Calculated properties

Calculations on Se4 Sn1 Ta1 (space group No. 10) with PBE+D3(BJ) yield a cell volume V (Z = 1) of 145.2 Å³ and a volume per atom of 24.20 Å³.